* K2CeTe3O12 (space group R-3m): r2SCAN cell volume (hexagonal axes, 54 atoms) 875.3 Å³
* La₃InI₃ (space group Pm3̄m): r2SCAN+rVV10 cell volume (Z = 1) 269.4 Å³
* PbFCl-type calcium bromide fluoride (space group P4/nmm): r2SCAN cell volume 124.3 Å³, number of formula units Z 2
* B2 CuTi: PET-OMat-S (machine-learned potential) cell volume 29.10 Å³, number of atoms in the cell 2, volume per atom 14.55 Å³
* CdZnAlGa3O8 (space group R3m): PBEsol cell volume (hexagonal axes) 449.8 Å³, number of atoms in the cell 42
* MgIn₂AlSn₂ (space group Ibam): PET-OMat-S (machine-learned potential) cell volume (24 atoms) 633.2 Å³
* LiMgCuSi₂ (space group R3m): PBE cell volume (hexagonal axes) 245.9 Å³, number of formula units Z 3
* beta-HgS (space group F-43m): Stillinger-Weber (force field) cell volume (8 atoms) 201.0 Å³
* 2H-silver nickelate (space group P6₃/mmc): LDA+U cell volume (8 atoms) 84.46 Å³, volume per atom 10.56 Å³
* Ti₂TaRe₃ (space group P3m1): PBEsol cell volume 90.88 Å³, number of formula units Z 1
* CdSn₂As₂ (space group C2): r2SCAN+rVV10 cell volume (60 atoms) 1758 Å³
* hcp rhenium (space group P6₃/mmc): PBE+D3 cell volume 29.32 Å³, number of atoms in the cell 2
* ordered Sn₀.₅Ge₀.₅O (space group Pc): LDA cell volume 128.3 Å³, number of atoms in the cell 8
* NiBe₃O (space group P4̄m2): r2SCAN cell volume 81.90 Å³, number of atoms in the cell 10
* Cr₂SiO₄ (chromium(II) orthosilicate) (space group Fddd): r2SCAN cell volume (56 atoms) 609.8 Å³, volume per atom 10.89 Å³
* In₂Ga₅P₃Sb₄ (space group R3m): PET-OMat-S (machine-learned potential) cell volume (hexagonal axes, Z = 3) 1159 Å³